First-principles data

r2SCAN+SOC predicts that BaCaRuBO6 (F-43m, no. 216) (remark: not the ground state) has a net magnetic moment of 2.98 μB per formula unit.

rev-vdW-DF2 predicts that C15 LaRu2 (Fd-3m, no. 227) has a net magnetic moment of 0.00 μB per formula unit.

r²SCAN predicts that KNa2CuF6 (P21/c) has a net magnetic moment of 2.0 μB per formula unit.

r²SCAN gives Tb2NiSi2 (C2/m, no. 12) (remark: 4f moments left out) a net magnetic moment of 0.00 μB per formula unit.

r²SCAN gives HfZr3 (P63/mmc) a net magnetic moment of 0.00 μB per formula unit.

r2SCAN+rVV10 gives BaAgPuTe3 (Cmcm, no. 63) a net magnetic moment of 5.00 μB per formula unit.

r2SCAN+rVV10 predicts that BaCoZnP (P4/nmm, no. 129) has a net magnetic moment of 0.50 μB per formula unit.

r2SCANh gives MnZnF4 (P1) (remark: not the ground state) a net magnetic moment of 5.00 μB per formula unit.

r2SCAN+rVV10 predicts that Rb4NaCuO3 (C2/m) has a net magnetic moment of 0.00 μB per formula unit.

r²SCAN predicts that Mn2Ir2Al (P4/mmm, no. 123) (remark: the magnetic order is undecided) has a net magnetic moment of 0.24 μB per formula unit.

r²SCAN predicts that KCoAsO4 (R-3, no. 148) (remark: other calculations of this phase find no net moment) has a net magnetic moment of 3.00 μB per formula unit.

r²SCAN gives Sr4Au3 (I-43d) a net magnetic moment of 0.00 μB per formula unit.

r²SCAN gives ScCo2Si2 (P4/nmm) a net magnetic moment of 0.00 μB per formula unit.

LDA predicts that MnAl2 (P4/mmm, no. 123) has a net magnetic moment of 0.00 μB per formula unit.

r2SCAN+rVV10 gives Rb3USb3Se8 (R-3m, no. 166) a net magnetic moment of 0.00 μB per formula unit.

r2SCAN+rVV10 gives BaSbSe2F (P-1, no. 2) a net magnetic moment of 0.00 μB per formula unit.

r²SCAN gives Sr2Cu2O5 (Pbam) a net magnetic moment of 0.00 μB per formula unit.

WC gives Ruddlesden–Popper Sr3V2O7 (I4/mmm, no. 139) a net magnetic moment of 0.35 μB per formula unit.

r²SCAN predicts that Pd3B (Cmcm, no. 63) has a net magnetic moment of 0.00 μB per formula unit.

r²SCAN predicts that AgSnFe2F9 (C2/c, no. 15) has a net magnetic moment of 0.00 μB per formula unit.

HSE gives BaGa2Ge2O8 (P21/c, no. 14) a net magnetic moment of 0.00 μB per formula unit.

WC gives RbCrSe2 (R-3m, no. 166) a net magnetic moment of 3.0 μB per formula unit.

PBE+U gives HgV2O4 (I41/a, no. 88) (remark: another spin order may be lower) a net magnetic moment of 4.00 μB per formula unit.

GGA-PBEsol gives Na3C2As (R-3m, no. 166) a net magnetic moment of 0.00 μB per formula unit.